With r²SCAN+rVV10, we obtain for In3SbS2 (Pmn21) a density ρ of 5.98 g/cm3.
With r2SCAN meta-GGA, we obtain for InSc₃N₂ (P6₃/mmc, #194) a density ρ of 5.08 g/cm3, an energy relative to competing phases of 6 meV per atom, a cohesive energy of 5.65 eV atom⁻¹ and a total DOS at the Fermi energy of 0.34 per eV per atom.
Calculations on Co₃Ti₂Si (P6₃/mmc, #194) with r2SCAN meta-GGA yield a density ρ of 6.90 g/cm3, a cohesive energy of 5.20 eV atom⁻¹ and a total DOS at the Fermi energy of 0.893 per eV per atom.
With GGA-PBEsol, we obtain for HfTiFe4Al2 (P4/mmm) (1 + 1 superlattice) a density ρ of 8.341 g/cm3, an average distance from each atom to its closest neighbor of 2.518 angstrom, a cell length a of 4.137 angstrom, a length of lattice vector c of 5.859 angstrom, a mean bond length at the Ti site for 8-fold coordination of 2.501 angstrom and a mean bond length at the Hf site for 8-fold coordination of 2.569 angstrom.
Calculations on TiAg₃LiSe₄ (P4̄3m, #215) with r2SCAN meta-GGA yield a density ρ of 5.001 g/cm3, an average distance from each atom to its closest neighbor of 2.558 angstrom, a cell length a of 6.132 angstrom and a mean distance d_avg of the 4 nearest atoms from the Ti site of 2.476 angstrom.
Calculations on SnAs2 (Pnnm) with r2SCAN meta-GGA yield a density ρ of 5.94 g/cm3, an energy relative to competing phases of 61 meV per atom, a cohesive energy of 2.99 eV atom⁻¹ and a total DOS at the Fermi energy of 0.31 per eV per atom.
With r²SCAN+rVV10, we obtain for amorphous Al67Si26B7 oxynitride with 48% N (remark: a learned potential made the glass) a density ρ of 2.968 g/cm3, a Young's modulus E of 174.532 GPa, a mean number of nearest neighbours around a cation of 4.129, a mean bond length ⟨d⟩ of 1.793 angstrom and a formation energy of -2.137 eV atom⁻¹.
Calculations on Be₁₈Ni₂TiScSi₄ (I4/mcm, #140) with r2SCAN meta-GGA yield a density ρ of 3.20 g/cm3, an energy relative to competing phases of 70 meV per atom, a cohesive energy of 4.24 eV atom⁻¹ and a total DOS at the Fermi energy of 0.23 per eV per atom.
With r2SCAN meta-GGA, we obtain for TiTaRhIr (I-4m2) a density ρ of 14.2 g/cm3.
With r2SCAN meta-GGA, we obtain for Sr₅Si₂P (I4/mcm, #140) a density ρ of 3.53 g/cm3, an energy relative to competing phases of 31 meV per atom, a cohesive energy of 3.40 eV atom⁻¹ and a total DOS at the Fermi energy of 0.03 per eV per atom.
Calculations on BiMnO₅As (P1̄, #2) with r²SCAN+U yield a density ρ of 6.25 g/cm3 and an energy relative to competing phases of -29 meV per atom.
With r²SCAN+rVV10, we obtain for Ru₂SrBa₃O₉ (C2/c, #15) a density ρ of 6.11 g/cm3, an energy relative to competing phases of -30 meV per atom and a cohesive energy of 5.55 eV atom⁻¹.